Task: estimate the r²SCAN+rVV10 result for Pmmn Cu3Sn(100) on F-43m ZnS(110) (remark: this method failed a lab check: work of separation).
Answer: work of separation 0.785 J m⁻²

Task: estimate the r²SCAN+SOC result for holes in LaTa3O9 (P21/m).
Answer: S (600 K, doping 1e+18 cm⁻³) 825 μV K⁻¹, S (600 K, doping 1e+19 cm⁻³) 627 μV K⁻¹, S (600 K, doping 1e+20 cm⁻³) 429 μV K⁻¹ and S (600 K, doping 1e+21 cm⁻³) 234 μV K⁻¹

Q: What does r2SCAN give for La₃Ir₂Ga₃ (C2/m)?
A: The average volume per atom is 24 Å³/atom.

Task: estimate the r2SCAN result for Na₃AgF₃Br (Pm3̄m).
Answer: electron effective mass m* 0.48 m_e

Task: estimate the r2SCAN result for CaLa8Co2 (C2/m).
Answer: ⟨q_Bader⟩(Ca) 0.94 e, ⟨q_Bader⟩(La) 0.31 e and ⟨q_Bader⟩(Co) -1.73 e

Task: estimate the r2SCAN result for ErPdZn (P6̄2m).
Answer: reflectance at a wavelength of 450 nm 47 %, reflectance at a wavelength of 550 nm 50 %, reflectance at a wavelength of 633 nm 63 % and reflectance at a wavelength of 650 nm 63 %

Q: What does r²SCAN+rVV10 with HSE06 band edges give for interstitial H in CdZnSe2 (I-42d) (in the growth that favours it most)?
A: The E_f(q = +1, EF = E_VBM) is 0.75 eV and the E_f(q = -1, EF = E_VBM) is 3.78 eV.

Task: estimate the r2SCAN result for monoclinic ytterbium oxyhydroxide.
Answer: ⟨q_Bader⟩(Yb) 2.16 e, ⟨q_Bader⟩(O) -1.36 e and ⟨q_Bader⟩(H) 0.56 e

Q: What does r2SCAN give for LaBeH5 (Imm2)?
A: The volume-normalised absorption cross-section of a small spherical particle in water over 400–700 nm is 4.3 μm²/μm³ and the volume-normalised absorption cross-section of a small spherical particle in water over 700–1350 nm is 1.3 μm²/μm³.

Q: What does r2SCAN give for Ti₃MoCo₂ (P4/mmm)?
A: The a is 3.040 Å, the c-axis length is 8.986 Å, the mass density is 7.145 g/cm³, the mean NN distance is 2.604 Å and the smallest interatomic separation is 2.558 Å.

Task: estimate the r²SCAN+rVV10 result for AgInTeSe (R3m).
Answer: E_f -0.3 eV/atom

Task: estimate the r²SCAN+D3(BJ)-ATM result for Li4OI2 (I4/mmm).
Answer: lowest ω_opt(Γ) (< 0 if imaginary) 65.55 cm^-1, average high-frequency dielectric constant 3.773, static refractive index n(0) averaged over directions 1.942 and birefringence n∥ − n⊥ relative to the optic axis -0.017

Q: What does r2SCAN give for K₃AgPb₂O₆ (C2/m)?
A: The electron effective mass m* is 0.40 m_e.

Task: estimate the HISS result for the (100) surface plane of LaRuFeP₂ (I4̄m2) (t_film = 9.8 Å).
Answer: electronic density of states near the Fermi level (within about 0.2 eV) 0.348 states/eV per atom

Q: What does HSE06+SOC give for valence-band holes in diindium pentatelluride(I)?
A: The maximum S²σ/τ at 300 K is 15 ×10¹⁰ W/(m K² s), the maximum S²σ/τ at 600 K is 28 ×10¹⁰ W/(m K² s) and the maximum S²σ/τ at 900 K is 35 ×10¹⁰ W/(m K² s).

Q: What does r²SCAN+rVV10 give for HfSnO₃ (R3̄)?
A: The Vzz(Hf) is 13.9 ×10²¹ V/m², the hafnium electric field gradient (EFG) asymmetry parameter is 0.00, the magnitude of e²qQ/h at the Hf site is 1134 MHz, the highest NQR transition frequency for Hf is 243 MHz, the Vzz(Sn) is -19.0 ×10²¹ V/m² and the tin electric field gradient (EFG) asymmetry parameter is 0.00.